First-principles data

MACE-MPA-0 (machine-learned potential) gives InBC (space group P-6m2) (remark: doubtful: it relaxed to a cell whose proportions differ from the given one's by over 8%) a unit cell volume of 43.37 Å³, a number of atoms in the cell of 3 and a volume per atom of 14.46 Å³.

PBEsol predicts that Rh (rhodium) (space group Fm-3m) has a unit cell volume of 54.47 Å³ and a number of atoms in the cell of 4.

r2SCAN+D3(BJ) predicts that demicheleite-(Cl) (BiSCl) (space group Pnma) has a cell volume (Z = 4) of 309.0 Å³ and a volume per atom of 25.75 Å³.

r2SCAN+rVV10 predicts that Li5GeP3 (space group C2/m) has a cell volume (36 atoms) of 592.9 Å³.